Calculated properties

crystal  symmetry  method  result
ThRh3B  Pm-3m  r2SCAN+rVV10  unit cell volume 76.15 Å³; number of atoms in the cell 5; volume per atom 15.23 Å³
Co7Ni  Fm-3m  PET-OMat-S (machine-learned potential)  unit cell volume 346.9 Å³; number of formula units Z 4; volume per atom 10.84 Å³
TiWO5  Pmc21  SevenNet-0 (machine-learned potential)  unit cell volume (14 atoms) 238.4 Å³
Co4Mn4Si7PN16  P-4  r²SCAN  unit cell volume 327.7 Å³; number of formula units Z 1
La2TiCoO6  Fm-3m  PET-OMat-S (machine-learned potential)  unit cell volume 484.8 Å³; number of atoms in the cell 40
AgCuZnAl  P4mm  MS-PBEl  unit cell volume 56.81 Å³; number of formula units Z 1
CsN3  P4/mmm  LDA  unit cell volume (Z = 1) 81.12 Å³
BeHg4S4Te  R3m  HSE06  unit cell volume (hexagonal axes, Z = 3) 758.0 Å³